First-principles data

1. Si₃As (No. 12): r²SCAN0 formation energy -0.04 eV atom⁻¹
2. NaInO₂ (No. 166), T = 300 K: DFT (r2SCAN) intragrain lattice thermal conductivity along a for a grain size of 100 nm 10 W/mK, lattice thermal conductivity along the b axis within a single 100 nm grain 10 W/mK, c-axis κ_ph within one 100 nm crystallite 3.2 W/mK
3. C₁₀H₈O₅ (No. 2): r²SCAN+rVV10 E_hull 240 meV per atom, atomization energy per atom 5.19 eV atom⁻¹, crystal density 1.55 g/cm³
4. K2CdP2O7 (C2/c): DFT (r2SCAN) average on-site force constant of K 45 N/m, average on-site force constant of Cd 135 N/m, average on-site force constant of P 1010 N/m, average on-site force constant of O 339 N/m
5. ZrO₂ (No. 137), Fe_Zr: hybrid DFT (HSE06) (+4/+3) charge transition level above the VBM 0.34 eV, (+4/+3) charge transition level below the CBM 5.38 eV, (+3/-1) charge transition level above the VBM 0.94 eV, (+3/-1) charge transition level below the CBM 4.79 eV, (-1/-2) charge transition level above the VBM 3.41 eV, (-1/-2) charge transition level below the CBM 2.31 eV
6. Ti₃In₂N (No. 213): DFT (r2SCAN) formation energy -0.69 eV atom⁻¹
7. Ba₂GeS₄ (No. 11): r²SCAN and r²SCAN+rVV10 highest polar LO phonon frequency 426 cm⁻¹
8. YGa (Cmcm): DFT (r2SCAN) saturation magnetic polarisation J_s 0.063 T, spin polarization at E_F 42 %
9. AcSbOSe₂ (No. 129): SevenNet-l3i5+D3(BJ) (machine-learned potential) (remark: without LO-TO splitting) highest optical phonon frequency at Γ 440 cm⁻¹
10. NiAuIn₂ (No. 164): DFT-PBEsol Debye temperature from elastic constants 205.6 K
11. La₆ZnSi₂ (No. 40), (010) surface plane: DFT (r2SCAN) E_surf 0.83 J m⁻²
12. KSrCu2Cl6 (P-1): r²SCAN+rVV10 saturation magnetic polarisation J_s 0.040 T, spin polarization at E_F -100 %